Calculated properties

compound, symmetry, case, functional, remark, result
Mn₃Pd₁₂Ge, P4/mmm, -, r2SCAN meta-GGA, -, modulus of rigidity (G) 50.3 GPa; Young's modulus E 137 GPa; Poisson's ratio 0.36; mass density 10.6 g/cc; hydrostatic bulk modulus 165 GPa; universal anisotropy index A^U 1.6
Pd₅GeP, P4/mmm, -, r2SCAN meta-GGA, -, enthalpy of formation -0.46 eV atom⁻¹
CuScS₂, P3m1, "substitutional Nd impurity at the Cu site, growth conditions most conducive to defect formation", r²SCAN with HSE06 band edges, further charges may be stable, formation energy for E_F in the middle of the band gap 2.94 eV
zinc orthotitanate, P4₃22, -, r2SCAN meta-GGA, -, average electron effective mass 2.00 mₑ